Computed values

(H₃O)₂SiF₆·2H₂O (P2₁/c); r²SCAN+rVV10; ⟨q_Bader⟩(H) 0.67 e; ⟨q_Bader⟩(Si) 3.41 e; ⟨q_Bader⟩(O) -1.23 e; ⟨q_Bader⟩(F) -0.86 e
ZnIr₂Sc₄ (R3̄m); DFT-PBEsol; heat of formation -0.72 eV per atom
Al₃Ga₇ (P1̄); DFT-r2SCAN; optical dielectric constant (real part, 633 nm) -52; imaginary permittivity ε″ at 633 nm 34
Al₂In₃P₃As₂ (Imm2), (001)-plane biaxial strain: +1%; DFT-r2SCAN; minimum optical phonon frequency ω_min at the Γ point (imaginary modes negative) 49.82 cm^-1
RbTlPbBr6 (P312); r²SCAN+rVV10; electron effective mass in the ab plane 1.2 m_e; electron effective mass along c 0.82 m_e
Ga₂Ir (Cmcm), holes; r²SCAN+SOC (remark: The undoped crystal's own electrons and holes change the coefficient by 10 μV/K or more up to 10²¹ per cm³ at 300 K, up to 10²¹ at 600 K and up to 10²¹ at 900 K, and the second set's often at heavier doping and lower temperature too. Those values hang on the overlap, and on giving electrons and holes the same relaxation time. HSE06 gives these bands no gap); 300 K Seebeck coefficient when doped to 1e+18 carriers per cubic centimeter 1 μV K⁻¹; 300 K Seebeck coefficient when doped to 1e+19 carriers per cubic centimeter 1 μV K⁻¹; 300 K Seebeck coefficient when doped to 1e+20 carriers per cubic centimeter 1 μV K⁻¹; 300 K Seebeck coefficient when doped to 1e+21 carriers per cubic centimeter 0 μV K⁻¹
CmAs (Fm3̄m); r²SCAN+rVV10; electronic density of states at the Fermi level N(EF) 0.082 per eV per atom
RhTiGe (Ima2); DFT-r2SCAN; partial DOS of Ti 3d states at EF per eV and Ti atom 1.04; partial DOS of Rh 4d states at EF per eV and Rh atom 0.66; partial DOS of Ge 4s states at EF per eV and Ge atom 0.025; partial DOS of Ge 4p states at EF per eV and Ge atom 0.17
AlZnSbTe (R3m), gap: HSE06, wavelength: 589, thickness: 500; HSE06 (with r²SCAN's spin-orbit coupling added); calculated band-gap energy (incl. SOC) 1.83 eV; calculated difference between the minimum direct and fundamental band gaps including spin–orbit coupling 0.00 eV
aluminum(III) oxide (Al₂O₃) (Pna2₁), n-type conduction; r²SCAN+SOC; (PF/τ)_max (600 K) 7.2 ×10¹⁰ W/(m K² s); (PF/τ)_max (900 K) 13 ×10¹⁰ W/(m K² s)
C₃₁H₁₉N₃ (Cc), (001)-plane biaxial strain: -0.5%; rVV10; mh* (harmonic average over directions) 3.831 m_e; energy difference ΔE with respect to the unstrained lattice 0.013 meV atom⁻¹; avg. in-plane stress (+ = tension) -0.064 GPa
Ni₇Fe₆Pt (P4/mmm), P = 3 GPa; DFT-r2SCAN; magnetic moment 1.58 μ_B/atom
Cu₅As (Cmme); DFT-r2SCAN; electronic density of states at the Fermi level N(EF) 0.28 per eV per atom
CaBa₃Se₄ (Cmmm), holes; r²SCAN+SOC; (PF/τ)_max (300 K) 12 ×10¹⁰ W/(m K² s); (PF/τ)_max (600 K) 33 ×10¹⁰ W/(m K² s); (PF/τ)_max (900 K) 51 ×10¹⁰ W/(m K² s)
Co₂NiCaO₆ (P3̄1m); r²SCAN+rVV10; shear modulus 70 GPa; tensile modulus 178 GPa
interface between Zr (0001) and Li₂O (110); r²SCAN+rVV10 (remark: this method failed a lab check: a work of adhesion's change between two substrates); work of separation 1.78 J/m²; min(W_sep, 2γ_metal) 1.78 J/m²; equilibrium contact angle 95 degrees